Calculated properties

[r²SCAN + SOC] HfMnNi₆ (P4/mmm): orbital moment per Hf atom (M ∥ a) = -0.003 μ_B
[r²SCAN + SOC] Fe₃RhY₂ (P6₃/mmc): orbital magnetic moment of yttrium with spins along c = -0.005 μ_B